When Nb4GeB2As in P-6m2 is calculated with DFT (r2SCAN), the mean Bader atomic volume of niobium is 13.5 Å^3, the mean Bader atomic volume of germanium is 20.2 Å^3, the mean Bader atomic volume of boron is 12.6 Å^3 and the mean Bader atomic volume of arsenic is 19.9 Å^3.

We ran DFT (r2SCAN) on CaY2Rh9 in R-3m and found that its real part ε_1 of the complex permittivity for 633 nm light is -13 and its ε_2 at 633 nm is 29.

We ran DFT (r2SCAN) on Ni7VAs2 in I4/mmm and found that its maximum sphere-projected spin moment is 0.73 Bohr magnetons.

We ran DFT (r2SCAN) on Pt6CrZr in P4/mmm and found that its E_form is -0.72 eV/atom.

When NiCu2O2 in C2/c is calculated with r²SCAN+U (remark: without LO-TO splitting), the highest Γ-point phonon frequency is 635 cm-1.

When NdTlTe2 in R-3m (at T = 300 K) is calculated with r²SCAN+rVV10, the intragrain lattice thermal conductivity along a for a grain size of 100 nm is 1.1 W/m-K, the lattice thermal conductivity along the b axis within a single 100 nm grain is 1.1 W/m-K and the lattice contribution to the thermal conductivity along c within one grain of size 100 nm is 0.75 W/m-K.

We ran DFT (r2SCAN) on AlZr2Mg in P4/mmm and found that its number of electrons in occupied 4d states per Zr atom is 3.3, its centroid of the occupied Zr 4d PDOS (E_F = 0) is -1.38 eV, its number of electrons in occupied 3p states per Al atom is 2.2 and its centroid of the occupied Al 3p PDOS (E_F = 0) is -2.62 eV.

We ran MACE-MPA-0 (machine-learned potential) on Cr7Ti6 in R-3m and found that its cell volume per atom is 14.1 Å^3/atom.

When HgCd2Mg2Te5 in Imm2 is calculated with DFT-PBEsol, the E_form is -0.50 eV/atom.

We ran DFT-PBEsol on GaIrS in Pmn2_1 (remark: doubtful) and found that its static dielectric constant ε_0 is 28.1.

We ran DFT (r2SCAN) on TaVRh2 in P4/mmm and found that its V quadrupolar coupling magnitude is 2.66 MHz, its highest V NQR frequency is 0.569 MHz, its rhodium electric field gradient (V_zz) is 1.52 ×10²¹ V/m² and its Rh-site field-gradient asymmetry parameter is 0.04.

When a Nb2TiAs(100) slab in I-4 (film thickness 10.2 Å) is calculated with optB88-vdW, the electronic density of states near the Fermi level (within about 0.2 eV) is 0.915 states/eV per atom.

We ran hybrid DFT (HSE06) on a Mg_Ga center in Al4GaSb5 in Imm2 and found that its charge-state transition level (0/-1) referenced to the VBM is 0.03 eV and its charge-state transition level (0/-1) under the CBM is 1.57 eV.

We ran DFT (r2SCAN) on AcOs2Si2 in I4/mmm and found that its computed band gap with SOC is 0.00 eV.

We ran DFT (r2SCAN) on Co4ZrHf2Si4 in Immm and found that its Fermi-level density of states is 0.42 per eV per atom.

When TiNb3Ga2C2 in P3m1 is calculated with DFT (r2SCAN), the bulk modulus is 180 GPa.

When chalcopyrite CdSiP2 (start: r²SCAN, carriers: electrons) is calculated with G0W0 from r²SCAN, with spin-orbit coupling where it matters, averaged at 300 K, the ⟨m_e*⟩ (G₀W₀) is 0.42 m0.

We ran r²SCAN + SOC on holes in AgTaWO6 in R3 and found that its Seebeck coefficient at 300 K and a carrier concentration of 1e+18 cm⁻³ is 762 μV/K, its Seebeck coefficient at 300 K and a carrier concentration of 1e+19 cm⁻³ is 564 μV/K, its Seebeck coefficient at 300 K and a carrier concentration of 1e+20 cm⁻³ is 366 μV/K and its Seebeck coefficient at 300 K and a carrier concentration of 1e+21 cm⁻³ is 172 μV/K.

When Cr10SrO15 in Cmce is calculated with r²SCAN+U shifted to the HSE06 gap, the computed absorption onset relative to the band gap is 0.08 eV, the photon energy at which the direct absorption coefficient reaches 10 μm⁻¹ is 1.15 eV and the ideal solar cell efficiency for a 0.5 μm thick absorber with direct absorption only is 27.8 %.

We ran r²SCAN + SOC on conduction electrons in Bi2Sb2Te3Se3 in R3m (remark: The undoped crystal's own electrons and holes change the coefficient by 10 μV/K or more up to 10¹⁹ per cm³ at 300 K, up to 10¹⁹ at 600 K and up to 10²⁰ at 900 K, and the second set's often at heavier doping and lower temperature too. Those values, of which some even have their sign reversed, hang on the gap, and on giving electrons and holes the same relaxation time. r2SCAN usually makes a gap too narrow. HSE06 gives these bands a gap of 0.06 eV) and found that its Seebeck coefficient at 600 K and a carrier concentration of 1e+20 cm⁻³ is -89 μV/K.

We ran r²SCAN+rVV10 on PdBa3As4 in Immm and found that its C44 is 31.0 GPa, its C55 is 16.2 GPa and its C66 is 19.8 GPa.

When AgCu2 in P3112 is calculated with HSEsol, the computed E_gap is 0.00 eV.

We ran DFT-PBEsol on CaO2 in Immm (under 5 GPa) (remark: without LO-TO splitting) and found that its highest Γ-point phonon frequency is 928 cm-1.

We ran DFT (r2SCAN) on V2Sn2TiS6 in C2/m (remark: metallic, and in good metals electrons carry most of the heat) and found that its K/μ is 1.86, its longitudinal wave velocity is 4.81 km/s, its transverse wave speed c_T is 2.69 km/s, its mean sound velocity v_m is 2.99 km/s, its Debye temperature is 323 K and its κ_L,min is 0.74 W/m-K.

We ran r²SCAN+SOC on AlGaCu2 in C2/m and found that its E_form is -0.06 eV/atom.

When Sc8P3NS4 in R-3m is calculated with DFT (r2SCAN), the Sc 3d PDOS at E_F (states/eV/Sc atom) is 0.60, the P 3p PDOS at E_F (states/eV/P atom) is 0.062, the N 2p PDOS at E_F (states/eV/N atom) is 0.044 and the S 3p PDOS at E_F (states/eV/S atom) is 0.067.

When a chemically disordered alloy of Gd0.875Ca0.125TiO3 in Pnma is calculated with r²SCAN+U, the mixing enthalpy is 1.2 meV per atom, the mixing enthalpy interaction parameter is 0.055 eV per shared site, the spin magnetisation per atom is 1.05 Bohr magnetons per atom, the D_calc is 6.72 g/cm3 and the excess volume over the linear Vegard interpolation between end members is 0.1 %.

We ran r²SCAN+rVV10 with HSE06 band edges on P63/mmc MoSe2(0001) on I-42m Cu2HgSiTe4(110) and found that its valence band lineup (MoSe2 measured from Cu2HgSiTe4) is -0.583 eV and its conduction band lineup (MoSe2 measured from Cu2HgSiTe4) is 0.125 eV.

When NiGeTeO6 in P4_2nm is calculated with r²SCAN+U, the total magnetic moment per atom is 0.00 Bohr magnetons per atom.

When Cu3P4O14 in P-1 is calculated with DFT (r2SCAN), the cell volume per atom is 11.5 Å^3/atom.

When holes in Sn4GeSe5 in I4 is calculated with HSE06 + SOC, the (PF/τ)_max (300 K, abs(S) ≥ 100 μV/K) is 9.4 ×10¹⁰ W/(m K² s) and the (PF/τ)_max (600 K, abs(S) ≥ 100 μV/K) is 60 ×10¹⁰ W/(m K² s).

When interstitial H in BaV2TeO8 in P21/c (in the growth that favours it most) is calculated with r²SCAN with HSE06 band edges, the E_f(q = +1, E_F = E_VBM) is -1.34 eV.